crystal	symmetry	system	observed	functional	remark	result
Mg3Pd2Ga9	Immm, #71	-	-	r2SCAN	metallic, and in good metals electrons carry most of the heat	B/G ratio 2.44; longitudinal wave velocity 4.49 km s⁻¹; shear-wave speed c_s 2.31 km s⁻¹; average acoustic velocity 2.59 km s⁻¹; Debye temperature θ_D 299 K; lower limit of lattice thermal conductivity 0.77 W/(m·K)
ordered CaGe0.75Si0.25	Pm, #6	-	-	r2SCAN	-	volume 24.4 Å³/atom
Cu2MgSnTe4	Pmn21, #31	-	-	r2SCAN+rVV10	-	VB1–VB2 splitting 0.00 eV
BaCuAs	P-6m2	-	-	PBEsol	-	lowest zone-center optical phonon frequency (negative if imaginary) 99.06 cm-1
Sc3VN4	P2/c, #13	-	-	r2SCAN	-	computed energy gap 0.00 eV
Cs2NbCl2F4	C2/m, #12	-	-	r2SCAN+rVV10	-	conduction-band effective mass 15.00 m0
Li4Co3MnO8	P-1, #2	-	-	r2SCAN+U shifted to the HSE06 gap	-	refractive index at 589 nm for light polarized nearly perpendicular to the ab plane 2.10; refractive index n at 36° from [010] (λ = 589 nm) 2.30; n(589 nm) at 38° from the a axis 2.34
C10H14N4S2	P21/c	-	-	r2SCAN+rVV10	-	E_above_hull 176 meV/atom; atomisation energy per atom 4.57 eV atom⁻¹; D_calc 1.46 g/cm3
WC-type NbN	-	applied [11-20]–[1-100] shear of +1.5%	-	r2SCAN	-	density of states N(E) averaged over approximately E_F ± 0.2 eV 0.086 states/eV per atom; strain energy 1.542 meV/atom; shear stress 2.882 GPa
Sr3MgRu2O9	P-3m1, #164	-	-	r2SCAN	-	mean atomic spin moment of ruthenium including its induced spin density 2.66 Bohr magnetons
LiNbO2	P63/mmc, #194	iridium replacing lithium, doped with 25% iridium	-	BLYP	doubtful: the moment doesn't fit the electron count, so bands are partly filled on this k-mesh	total spin magnetic moment of the cell 1.833 Bohr magnetons; largest local magnetic moment (spin contribution) 1.662 Bohr magnetons
Nb6BiSb	Pm-3	-	-	r2SCAN	-	K_0 175 GPa
SrCu2(BO3)2(103) slab	I-42m, #121	O-terminated, with Cu beneath, from the bulk band edges	-	r2SCAN	-	surface electron affinity χ 3.13 eV
La3Ru2Ge4	C2/m	-	-	r2SCAN	metallic, and in good metals electrons carry most of the heat	B/G ratio 2.22; longitudinal wave velocity 4.38 km s⁻¹; shear-wave speed c_s 2.32 km s⁻¹; average acoustic velocity 2.60 km s⁻¹; Debye temperature θ_D 274 K; lower limit of lattice thermal conductivity 0.63 W/(m·K)
TiNi9As2	P4/mmm, #123	-	-	r2SCAN	-	lightness (L*) 81; colour parameter a* 3; CIE 1976 b* coordinate 3; C* 4
RbKTeO3	P321, #150	-	-	r2SCAN	-	hole eff. mass (ab plane) 13 m0; effective mass of holes in the c direction 2.8 m0
C7H9CoNO7	P-1, #2	-	-	r2SCAN+U+rVV10 shifted to the HSE06 gap	-	threshold energy for direct absorption of 1 per micrometer 4.05 eV; computed absorption edge offset above E_g 0.10 eV; threshold energy for direct absorption of 10 per micrometer 5.01 eV; absorption coefficient at 589 nm from direct transitions 0.00 per μm; ideal solar cell efficiency η (thickness L = 0.5 μm, direct absorption) 0.0 %
Sr2La3CuFe4O15	R-3m	-	-	r2SCAN+U	-	electron occupation of the 3d subshell per iron atom 5.6; occupied Fe 3d band center relative to the Fermi level -6.36 eV; electron occupation of the 2p subshell per oxygen atom 5.0; occupied O 2p band center relative to the Fermi level -3.20 eV
K2GeI2Cl2	I4/mmm, #139	-	-	r2SCAN+rVV10	-	E_above_hull 29 meV/atom; atomisation energy per atom 3.04 eV atom⁻¹; D_calc 3.36 g/cm3; formation energy with SOC -1.402 eV atom⁻¹
Cs2RbCo(CN)6(001) slab	P21/c, #14	terminated by a half layer of Cs2N2, with C beneath	-	r2SCAN	-	energy of occupied surface states above the valence band maximum 0.22 eV; isotropic surface stress f (tensile positive) 0.0 N/m
BeP2	Pna21, #33	carriers: electrons	-	a model fitted to full electron-phonon transport (PBEsol, on bands fitted to HSE06's)	-	n-type PF_max 54 μW/(cm K²)
K2Na3P3O10	C2/c, #15	-	-	r2SCAN	-	K_0 42 GPa
C15H11BrF3NO2S	P21, #4	-	-	r2SCAN+rVV10	-	electric field gradient V_zz at N -13.5 ×10²¹ V/m²; EFG asymmetry (N) 0.69; magnitude of e²qQ/h at the N site 6.65 MHz; highest-frequency N NQR line 6.13 MHz; electric field gradient V_zz at S 17.1 ×10²¹ V/m²; EFG asymmetry (S) 0.58
PbBi7O8Cl8	Pm	no spin	-	HSE06+D3	-	computed energy gap 1.64 eV
AgV2(PO4)3	R-3c, #167	-	-	r2SCAN+U	-	electron DOS mass m_de 20 m0; N_c at 300 K 2.2e+21 per cm³; energy of the next same-spin conduction band above the lowest conduction band 0.00 eV; effective mass (holes) 4.8 m0; effective hole mass for density of states calculations 7.4 m0; N_V (300 K) 5e+20 per cm³
Sr2InN	Cmcm	-	-	r2SCAN+rVV10	-	electric field gradient V_zz at In 15.0 ×10²¹ V/m²; EFG asymmetry (In) 0.32; magnitude of e²qQ/h at the In site 281 MHz; highest-frequency In NQR line 46.4 MHz; electric field gradient V_zz at N 1.25 ×10²¹ V/m²; EFG asymmetry (N) 0.74
V2Pt3Pd	Pmm2, #25	-	-	RPA@r2SCAN	-	E_form -0.55 eV atom⁻¹
B11 TiAg	P4/nmm, #129	-	-	r2SCAN	-	C11 201 GPa; C12 52.1 GPa; C13 92.2 GPa; C33 156 GPa; C44 61.8 GPa; C66 24.7 GPa
Sc2ZrRh5Ge2	P4/mbm, #127	-	-	r2SCAN	-	volume 16.3 Å³/atom
Si-V	-	relaxed from Cmcm	Si (amorphous): refractive index = 3.6 (at 1060 nm, 298 K)	OFR2	-	refractive index n (λ = 193 nm) 0.471; absorption index k at 193 nm 2.767
(NO2)2Zr4(NO3)(PO4)2(OH)F10	P1, #1	-	-	r2SCAN	-	volume 17.3 Å³/atom
Zr4TiCo	P4/mcc, #124	-	-	r2SCAN	-	magnitude of e²qQ/h at the Ti site 26.2 MHz; highest-frequency Ti NQR line 5.62 MHz; electric field gradient V_zz at Co 1.32 ×10²¹ V/m²; EFG asymmetry (Co) 0.00; magnitude of e²qQ/h at the Co site 13.4 MHz; highest-frequency Co NQR line 2.87 MHz